Crystal	Symmetry	System	Functional	Longest distance from Al to its first shell of neighbours [Å]	Change in volume [%]
AsAl2BN4	Cm	at 2 GPa	PBEsol	1.924	-1.048